First-principles data

Formula	Space group	Method	Result
LuSCl	Pmmn	PBE	unit cell volume (6 atoms) 178.3 Å³
LaFeSnO5	P-1	r2SCAN+U+rVV10	unit cell volume (Z = 2) 217.1 Å³
Sn₂Ni₈Ge	Immm	r2SCAN	volume of the unit cell (Z = 2) 282.9 Å³
ordered MnZr₀.₅Ti₀.₅O₃	R3	MACE-MPA-0 (machine-learned potential)	unit cell volume (hexagonal axes, 30 atoms) 366.8 Å³; volume per atom 12.23 Å³
Zr₃N	P6₃22	r2SCAN	unit cell volume 146.6 Å³; number of atoms in the cell 8; volume per atom 18.32 Å³
In4PAsSb2	P-4m2	r2SCAN	volume of the conventional unit cell 248.2 Å³; number of formula units Z 1
GaInNa₂Te₄	I-42m	PBEsol	conventional cell volume 568.0 Å³; number of formula units Z 2
Nb₂TaTe₆	C2/m	r2SCAN+D4	unit cell volume (Z = 2) 484.6 Å³
CdCaNaP	F-43m	r2SCAN	unit cell volume 368.9 Å³; number of formula units Z 4
ordered HgGe₀.₅Si₀.₅As₂	I-4	optB88-vdW	conventional cell volume 411.0 Å³; number of atoms in the cell 16
AlSb₂O₄Br	P4/mmm	r2SCAN	cell volume V 116.2 Å³; number of atoms in the cell 8
SnSi₂Ge₃	Cmc2₁	GFN1-xTB (tight binding)	unit cell volume 585.5 Å³; number of atoms in the cell 24
InCaSrNaBr₆	R3	HSE03+SOC	unit cell volume (hexagonal axes, Z = 3) 1070 Å³
AlWCa₂	P2/m	r2SCAN	volume of the conventional unit cell (Z = 20) 2404 Å³
Hf2AlC MAX phase	P63/mmc	SevenNet-0 (machine-learned potential)	cell volume V (8 atoms) 134.8 Å³
BeRb₂O₂	I4/mmm	r2SCAN	conventional cell volume 208.5 Å³; number of formula units Z 2
AgTi	R-3m	PBEsol	volume of the conventional unit cell (hexagonal axes) 98.82 Å³; number of formula units Z 3
AlGaS2	Cm	PET-OMat-S+D3(BJ) (machine-learned potential)	cell volume 519.0 Å³; number of atoms in the cell 24
Be2GeSiAs4	I-4	r2SCAN+rVV10	cell volume 306.9 Å³; number of formula units Z 2
MoW₂TaN₆	Cmcm	PBEsol	conventional cell volume 435.2 Å³; number of formula units Z 4; volume per atom 10.88 Å³
PbGe₂Si₅	Pmm2	MACE-MPA-0 (machine-learned potential)	conventional cell volume (8 atoms) 186.5 Å³
Ni₅Fe₃	R3m	EAM (force field)	unit cell volume (hexagonal axes) 259.7 Å³; number of atoms in the cell 24; volume per atom 10.82 Å³
4H-gallium selenide	-	r2SCAN+rVV10	cell volume (16 atoms) 392.8 Å³
Sr2OTe	P4/nmm	PBEsol	volume of the conventional unit cell 211.9 Å³; number of atoms in the cell 8; volume per atom 26.48 Å³